[r2SCAN] La2CuZn3 (Fmmm): n(La 5d) per atom summed over filled states = 2.7, occupied La 5d band center relative to the Fermi level = -1.95 eV, n(La 4f) per atom summed over filled states = 0.2, occupied La 4f band center relative to the Fermi level = -1.24 eV, n(Cu 3d) per atom summed over filled states = 9.7, occupied Cu 3d band center relative to the Fermi level = -3.03 eV